## monoclinic Ni2 Pt2 W1 (#12)
DFT-r2SCAN results
elastic modulus c44: 161 GPa
elastic modulus c55: 98.5 GPa
elastic modulus c66: 140 GPa
elastic modulus c15: 53.9 GPa
elastic modulus c25: -2.0 GPa
elastic modulus c35: -15.2 GPa

## orthorhombic Cu5 Pd5 Sr2 (#47)
DFT-r2SCAN results
elastic modulus c44: 43.7 GPa
elastic modulus c55: 51.9 GPa
elastic modulus c66: 50.3 GPa

## tetragonal In1 K1 Te2 (#140)
r²SCAN+rVV10 results
elastic modulus c11: 35.7 GPa
elastic modulus c12: 13.5 GPa
elastic modulus c13: 9.8 GPa
elastic modulus c33: 60.9 GPa
elastic modulus c44: 12.8 GPa
elastic modulus c66: 13.3 GPa

## orthorhombic Ag1 Sc1 Se1 Sr1 Te2 (#63)
r²SCAN+rVV10 results
elastic modulus c44: 23.1 GPa
elastic modulus c55: 24.4 GPa
elastic modulus c66: 32.6 GPa

## BaAgScS3 (P21/m)
DFT-r2SCAN results
elastic modulus c44: 34.2 GPa
elastic modulus c55: 25.3 GPa
elastic modulus c66: 40.5 GPa
elastic modulus c15: -12.8 GPa
elastic modulus c25: 1.7 GPa
elastic modulus c35: 4.4 GPa

## orthorhombic Ba1 N8 Si6 (#44)
DFT-r2SCAN results
elastic modulus c44: 84.1 GPa
elastic modulus c55: 145 GPa
elastic modulus c66: 97.9 GPa

## β-Ni₂P₂O₇
r²SCAN+U results
elastic modulus c11: 264 GPa
elastic modulus c12: 74.9 GPa
elastic modulus c13: 107 GPa
elastic modulus c22: 238 GPa
elastic modulus c23: 134 GPa
elastic modulus c33: 245 GPa

## orthorhombic ordered Ba₀.₅Ca₀.₅Ga₂O₄ (#44)
DFT-r2SCAN results
elastic modulus c44: 43.3 GPa
elastic modulus c55: 41.3 GPa
elastic modulus c66: 37.3 GPa

## cubic Co1 Ir1 Sc2 (#225)
DFT-r2SCAN results
elastic modulus c11: 233 GPa
elastic modulus c12: 91.5 GPa
elastic modulus c44: 72.0 GPa

## Lu15ScO24 (C2)
DFT-r2SCAN results
elastic modulus c11: 269 GPa
elastic modulus c12: 121 GPa
elastic modulus c13: 103 GPa
elastic modulus c22: 249 GPa
elastic modulus c23: 122 GPa
elastic modulus c33: 270 GPa

## orthorhombic Bi1 Sc4 Te3 (#65)
r²SCAN+rVV10 results
elastic modulus c11: 114 GPa
elastic modulus c12: 19.6 GPa
elastic modulus c13: 72.0 GPa
elastic modulus c22: 167 GPa
elastic modulus c23: 19.1 GPa
elastic modulus c33: 113 GPa

## tetragonal Hf1 Mg1 Ti1 (#129)
DFT-r2SCAN results
elastic modulus c11: 160 GPa
elastic modulus c12: 3.6 GPa
elastic modulus c13: 36.1 GPa
elastic modulus c33: 124 GPa
elastic modulus c44: 58.5 GPa
elastic modulus c66: 9.7 GPa